Computed values

When Pd8AuIn2 in Immm, orthorhombic is calculated with PBEsol, the conventional cell volume is 356.6 Å³ and the number of atoms in the cell is 22.
We ran SG4 on Cu2GaAlSe4 in Aem2, orthorhombic and found that its unit cell volume is 686.3 Å³ and its number of formula units Z is 4.